Crystal, Symmetry, Theory, Result
lithium thallium sulfide LiTlS, P3m1, HSE06, calculated Eg (direct) 2.580 eV; hole eff. mass (directional harmonic avg.) 0.453 m_0
Pb₂HFBr₂, P4̄m2, r2SCANh, calculated Eg (direct) 3.554 eV